DFT results

When Sr2IrC (space group Immm, no. 71) is calculated with r2SCAN+rVV10, the volume-normalized absorption cross section of a small nanosphere in water (400–700 nm) is 36 μm²/μm³ and the volume-normalized absorption cross section of a small nanosphere in water (700–1350 nm) is 8.9 μm²/μm³.

When Ba2Zn3GaAl4 (space group P-4m2, no. 115) is calculated with r2SCAN meta-GGA, the volume-normalized absorption cross section of a small nanosphere in water (400–700 nm) is 14 μm²/μm³ and the volume-normalized absorption cross section of a small nanosphere in water (700–1350 nm) is 6.8 μm²/μm³.